Computed values

Compound & Symmetry & Case & Functional & Volume [Å³/atom] \\
\hline
ullmannite-type IrSbSe & P213 & - & r2SCAN & 20.1 \\
RbHgFe$_2$Cl$_8$ & C2/m, no. 12 & - & r²SCAN+U+rVV10 & 27.9 \\
Ti$_3$CoBe$_8$ & R3m, no. 160 & - & r2SCAN & 10.2 \\
NbCo$_2$Cu & Fm$\bar{3}$m, no. 225 & -0.75% biaxial strain in the (001) plane & PET-OMAD-S (machine-learned potential) & 12.1 \\